First-principles data

| Formula | Symmetry | System | Method | Result |
|---|---|---|---|---|
| Mg1 Sb2 Sr2 | Cmc2₁ | Te_{Sb} defect, 4a site (0, 0.44, 0.79), most favorable growth conditions for the defect | r2SCAN+rVV10 with HSE06 band edges | E_f(q = +1, E_F = E_VBM) -0.31 eV; E_f(q = 0, E_F = E_VBM) 1.03 eV |
| Hf3Zr3AlSb2 | P-62m | - | r2SCAN | ε″ (interband, 0.5 eV) 36; ε″ (interband, 0.75 eV) 32; ε″ (interband, 1 eV) 32; ε″ (interband, 1.25 eV) 38; ε″ (interband, 1.5 eV) 34; ε″ (interband, 2 eV) 21 |